Calculated properties

1. Ba₂BiTaO₆ (No. 12): rev-vdW-DF2 cell volume V 322.6 Å³, number of formula units Z 2
2. RhPt₃Sb₈ (No. 148): GGA-PBEsol cell volume V (hexagonal axes, 36 atoms) 801.0 Å³, volume per atom 22.25 Å³